First-principles data

Sc$_4$Zr$_5$ (R$\bar{3}$m, no. 166)
functional: DFT (r2SCAN)
net moment: 0.00 μB/atom